Computed values

When HfOSe in P4/nmm (temperature: 300) is calculated with PET-OMat, anharmonic (SCPH), on a structure that the potential relaxed and DFT didn't, the MLIP-based SCPH lowest static phonon frequency of the superlattice at 300 K is 54 1/cm, the static frequency of the softest cell-doubling mode at 300 K (SCPH, machine-learned potential) is 58 1/cm, the anharmonicity measure σ^A at 300 K (SCPH, MLIP) is 0.20, the F_vib(300 K, SCPH, MLIP) is 4.2 meV/atom and the SCPH stabilisation temperature with a machine-learned force field is 0.0 K. We ran PET-MAD, anharmonic (SCPH), on a structure that the potential relaxed and DFT didn't on K3SbS4 (potassium tetrathioantimonate) in I-43m (temperature: 300) and found that its MLIP-based SCPH lowest static phonon frequency of the superlattice at 300 K is -20 1/cm, its static frequency of the softest cell-doubling mode at 300 K (SCPH, machine-learned potential) is -20 1/cm, its static SCPH frequency of the lowest zone-center optical mode (when polar) at 300 K using an MLIP is 59 1/cm, its anharmonicity measure σ^A at 300 K (SCPH, MLIP) is 0.30 and its SCPH stabilisation temperature with a machine-learned force field is 1060 K.